Calculated properties

Sc2In2GaN5 (space group #71), (010) face, 4.6 Å thick by sX-LDA → computed Eg 1.50 eV